Computed values

* Y2CuGa (P4/mmm): DFT (r2SCAN) interband part of Im ε(ω) at a photon energy of 0.5 eV 22, interband part of Im ε(ω) at a photon energy of 0.75 eV 20, interband part of Im ε(ω) at a photon energy of 1 eV 22, interband part of Im ε(ω) at a photon energy of 1.25 eV 25, interband part of Im ε(ω) at a photon energy of 1.5 eV 28, interband part of Im ε(ω) at a photon energy of 2 eV 18
* rhombohedral tungsten diboride (R-3m): DFT (r2SCAN) interband part of Im ε(ω) at a photon energy of 0.5 eV 44, interband part of Im ε(ω) at a photon energy of 0.75 eV 33, interband part of Im ε(ω) at a photon energy of 1 eV 27, interband part of Im ε(ω) at a photon energy of 1.25 eV 24, interband part of Im ε(ω) at a photon energy of 1.5 eV 19, interband part of Im ε(ω) at a photon energy of 2 eV 13